First-principles data

BiIn₂Pt₃ (Cmcm); r2SCAN; density of states at the Fermi level with spin-orbit coupling: 0.42 per eV per atom
VAg₅S₄Cl₂ (Amm2); r2SCAN; average volume per atom: 21.7 Å³ per atom
Ga₄NiTi₅ (P4/mmm); r2SCAN; formation enthalpy: -0.49 eV per atom
AgGaP2Se6 (P-31c); HSE06; calculated direct gap E_g^dir: 1.42 eV; calculated band gap with SOC: 1.36 eV [experiment: AgGaP2Se6 (α, orthorhombic, Pbca): band gap 2.6 eV; AgGaP2Se6 (β, trigonal): band gap 1.91 eV]